CsCuCoF6 in C2/c, monoclinic
functional: r²SCAN+U
magnetic moment per atom: 0.00 μB per atom

LiCu5Br6 in P3m1, trigonal
functional: HSE06
calculated min. direct gap: 2.75 eV
calculated band gap with SOC: 2.73 eV

MgGa2 in R-3m, rhombohedral
functional: r2SCAN
mean density of states in a window of roughly ±0.2 eV centred on EF: 0.453 states/eV per atom
mean magnitude of the group velocity on the Fermi surface: 9.271 10⁵ m/s
direction-averaged Drude plasma frequency: 7.338 eV
ab-plane unscreened plasma frequency: 7.851 eV
Drude plasma energy ħω_p along the c axis: 6.186 eV
directionally averaged resistivity–mean free path product: 9.431 10⁻¹⁶ Ω m²

MgP2O6 (magnesium metaphosphate) in C2/c, monoclinic, evaluated at temperature T = 600 K
functional: r2SCAN
lattice thermal conductivity: 1.5 W/m·K
lattice thermal conductivity without isotope scattering: 1.5 W/m·K
lattice contribution to the thermal conductivity with 100 nm grains: 1.4 W/m·K
phonon thermal diffusivity Dph: 0.51 mm²/s
CV: 2.97 MJ/(m³ K)
heat-capacity-weighted anharmonic phonon linewidth as a percentage of frequency: 5.9

BaIr2GaP in I4mm, (101) surface, ending in P over Ir and, on the other side, ending in Ga over Ir
functional: r2SCAN
mean E_surf: 1.33 J/m²
mean surface stress (fxx + fyy)/2 (tension positive): 1.1 N/m

LaNi2Cu3 in P6/mmm, hexagonal
functional: r2SCAN
mean La Bader volume: 20.1 Å3
mean Ni Bader volume: 13.3 Å3
mean Cu Bader volume: 13.8 Å3

MgHg3STe3 in Amm2, orthorhombic
functional: r2SCAN
G_Hill: 12.72 GPa
Young's modulus (Voigt–Reuss–Hill average): 34.66 GPa
Poisson's ratio from the Hill-averaged bulk and shear moduli: 0.363
isotropic aggregate VP: 2.985 km/s
shear sound speed (polycrystalline): 1.386 km/s
Debye characteristic temperature from elastic data: 145.4 K

Ta3Ga in Pm-3n, cubic
functional: AM05
V/N: 16.8 Å3/atom

Mn3Ni2Be20Al5 in C2, monoclinic
functional: r2SCAN
remark: the magnetic order is undecided
magnetic moment per atom: 0.10 μB per atom

AgBi2NbO6 in P21/c
functional: r2SCAN
remark: has imaginary modes; without LO-TO splitting
top zone-centre optical mode: 783 cm^-1

Ba6Ga2Sn in Immm
functional: r2SCAN
calculated band gap with SOC: 0.00 eV

Nb3PN in Cmcm, orthorhombic
functional: r2SCAN
optical absorption per unit volume of a small spherical particle in water between 400 and 700 nm: 14 μm²/μm³
optical absorption per unit volume of a small spherical particle in water between 700 and 1350 nm: 3.9 μm²/μm³

orthorhombic calcium fluoride, S replacing F (S_F), 4c site (0.48, 0.25, 0.84), most favorable growth conditions for this defect
functional: r²SCAN with HSE06 band edges
remark: further charges may be stable
formation energy with the Fermi level at midgap: 2.58 eV

CaLaAgAu in F-43m, cubic
functional: r2SCAN
V/N: 25.6 Å3/atom

Pd3Bi2S2 in C2/m, monoclinic
functional: r2SCAN
elastic tensor component C44: 7.4 GPa
elastic tensor component C55: 16.1 GPa
elastic tensor component C66: 18.7 GPa
elastic tensor component C15: -1.6 GPa
elastic tensor component C25: 0.0 GPa
elastic tensor component C35: -0.2 GPa

C6H4O2NCl (nitrochlorobenzene) in P-1, triclinic
functional: r²SCAN+rVV10
formation energy per atom: -0.33 eV/atom

Li2USnSe4 in P2/m, monoclinic
functional: r2SCAN
300 K effective density of valence-band states NV: 5.4e+19 per cm³
VB1–VB2 splitting in the spin channel of the VBM: 0.04 eV
E_VBM − E_VBM(opposite spin): 0.01 eV

MnVCl4 in Imma, orthorhombic
functional: HSE06
calculated min. direct gap: 3.88 eV

Sr3CaCu in P21/m, monoclinic
functional: r2SCAN
calcium site moment: 0.10 μ_B

Sc3Se in Pnma
functional: r2SCAN
number of electrons outside the atoms per formula unit: 0.30

ZrSn3Se8 in P2/m, monoclinic
functional: r²SCAN+D3(BJ)
formation energy per atom: -0.69 eV/atom

TaB in Cmcm
functional: HSE06 with spin–orbit coupling
thermopower of the undoped material at 300 K assuming DOS-proportional scattering: -3 uV/K
thermopower of the undoped material at 600 K assuming DOS-proportional scattering: 0 uV/K
thermopower of the undoped material at 900 K assuming DOS-proportional scattering: 0 uV/K

cubic LaPt2(111) on top of tetragonal Mo5Si3(101)
functional: r²SCAN+rVV10
minimum distance across the interface d_min: 2.44 angstrom

TiMoSiGe in Pmm2, orthorhombic
functional: HISS
mean density of states in a window of roughly ±0.4 eV centred on EF: 0.420 states/eV per atom

NF3 (nitrogen trifluoride) in R-3, rhombohedral
functional: the Bethe-Salpeter equation for an X-ray absorption spectrum (on r²SCAN's bands)
BSE-calculated cross-section σ at the first peak of the fluorine K-edge NEXAFS spectrum: 4.81 Mb

Ag(111) on InTaO4(010) (wolframite structure)
functional: r²SCAN+rVV10
interfacial spacing d: 2.16 angstrom

Y6MoO12 (21-34) surface in R-3, rhombohedral, Y6MoO12-terminated, with Y6MoO12 beneath, from the bulk band edges
functional: HSE06
E_vac − E_CBM: 2.72 eV

Ga4SbAs3 in P-43m, cubic, neutral Ga vacancy (V_Ga), μ_Ga at the Ga-rich limit
functional: r²SCAN+rVV10
E_f (unrelaxed): 3.47 eV

Ba2ZrTiN4 in P4mm, tetragonal
functional: r²SCAN shifted to the HSE06 gap
ordinary refractive index at 589 nm: 2.76
n (E ∥ c, λ = 589 nm): 2.84

rhombohedral lanthanum oxyfluoride, vanadium replacing La
functional: HSE06
transition level ε(−1/−2) measured from the VBM: 4.97 eV
transition level ε(−1/−2) measured down from the CBM: 0.88 eV
transition level ε(−2/−3) measured from the VBM: 5.60 eV
transition level ε(−2/−3) measured down from the CBM: 0.25 eV

BaCuScTeS2 in Cmcm, orthorhombic
functional: r²SCAN+rVV10 shifted to the HSE06 gap
calculated absorption onset energy minus bandgap: 1.17 eV
direct optical absorption onset E_onset at 10 μm⁻¹: 2.55 eV
direct absorption coefficient at 589 nm: 0.70 per μm
theoretical maximum power conversion efficiency of a 0.5 μm thick solar cell from direct absorption: 15.8 %

Ag3ZnGa in C2/m, monoclinic
functional: r2SCAN
zz component of the Zn electric-field-gradient tensor in its principal axis system: 4.33 ×10²¹ V/m²
η of the EFG at Zn: 0.10
Zn quadrupolar coupling constant CQ (absolute value): 12.8 MHz
highest zero-field quadrupole resonance frequency of the Zn nuclei: 3.82 MHz
zz component of the Ga electric-field-gradient tensor in its principal axis system: 6.72 ×10²¹ V/m²
η of the EFG at Ga: 0.65